First-principles data

Calculations on EuZr$_{4}$S$_{8}$ (R-3m) with r²SCAN yield a m(Eu) of 6.69 μ_B.
Calculations on Cs$_{3}$MnI$_{5}$ (I4/mcm) with r²SCAN+U+rVV10 yield a m(Mn) of 4.50 μ_B.
Calculations on CoRh3 (Imm2) with r²SCAN yield a m(Co) of 2.27 μ_B.
With r²SCAN+U, we obtain for monoclinic UCs2Cl5F (Cm) a m(U) of 1.60 μ_B.